Hf5Ni in P2/m | SevenNet-0 (machine-learned potential) | conventional cell volume 121.9 Å³ | number of atoms in the cell 6
ScNb3O8 in P-4m2 | r2SCAN | volume of the conventional unit cell 150.6 Å³ | number of atoms in the cell 12
KTl2AgCl4 in Imma | r2SCAN+rVV10 | unit-cell volume (Z = 4) 904.6 Å³ | volume per atom 28.27 Å³
Mg2Pb3 in R-3m | PBEsol | volume of the unit cell (hexagonal axes) 401.5 Å³ | number of atoms in the cell 15
HfZrS4 in P-3m1 | MACE-MPA-0+D3(BJ) (machine-learned potential) | unit cell volume 262.1 Å³ | number of formula units Z 2
WMo2VSO7 in Cm | PBE+D3(BJ) | conventional cell volume (24 atoms) 292.4 Å³ | volume per atom 12.18 Å³
Mg3Ag5 in P2/m | r2SCAN | unit cell volume (16 atoms) 285.3 Å³ | volume per atom 17.83 Å³
Fe9Si3O16 in C2 | r2SCAN | unit-cell volume (56 atoms) 557.2 Å³
PdAu7 in Fm-3m | TPSS | cell volume 546.8 Å³ | number of formula units Z 4
RhGa3 in P42/mnm | PET-MAD-S 1.6 (machine-learned potential) | conventional cell volume 278.9 Å³ | number of formula units Z 4
HfZr2RuN2 in Amm2 | SevenNet-l3i5 (machine-learned potential) | unit cell volume (Z = 2) 178.1 Å³
BaPt3Si in P4/nmm | SevenNet-0 (machine-learned potential) | volume of the conventional unit cell (Z = 2) 208.4 Å³ | volume per atom 20.84 Å³